Task: estimate the r2SCAN meta-GGA result for Eu3Al2P4(110) surface in #15 (Eu-terminated, with P beneath).
Answer: Δz of surface Eu (positive away from the slab center) -0.15 Å

Q: What does r2SCAN meta-GGA give for the (110) surface of AuPO4 in C2/c (ending in half a plane of Au over 2 O)?
A: The Δz of surface Au (positive away from the slab center) is -0.66 Å.

Q: What does r2SCAN meta-GGA give for KNa2P3O9(010) surface in #2 (terminated by half a plane of O, with K, half a plane of O and P beneath)?
A: The Δz of surface O (positive away from the slab center) is -0.03 Å.

Q: What does r2SCAN meta-GGA give for monoclinic HfO2(001) surface (O-terminated, with O and Hf beneath)?
A: The Δz of surface O (positive away from the slab center) is -0.13 Å.